First-principles data

| formula | symmetry | theory | result |
|---|---|---|---|
| monoclinic WReTe4 | Cm | rev-vdW-DF2 | unit cell volume 311.2 Å³; number of formula units Z 2 |
| MgSe | P63/m | r2SCAN+rVV10 | unit cell volume (12 atoms) 376.3 Å³; volume per atom 31.36 Å³ |
| Ta3NbO10 | Amm2 | PET-OMat-S (machine-learned potential) | unit cell volume (28 atoms) 497.5 Å³; volume per atom 17.77 Å³ |
| wolframite-type ScTaO4 | P2/c | r2SCANh | unit cell volume (12 atoms) 138.8 Å³; volume per atom 11.57 Å³ |
| rhombohedral Si2CGe | R3m | GFN1-xTB (tight binding) | unit cell volume (hexagonal axes, 12 atoms) 199.1 Å³ |
| monoclinic Y2Zn2TaN5 | C2/m | r2SCAN | unit cell volume 515.6 Å³; number of atoms in the cell 40 |
| HfNb2IrO8 | Cmmm | PBEsol | unit cell volume 279.1 Å³; number of formula units Z 2; volume per atom 11.63 Å³ |
| In3NTe3 | P-62m | PBE | unit cell volume (7 atoms) 195.7 Å³ |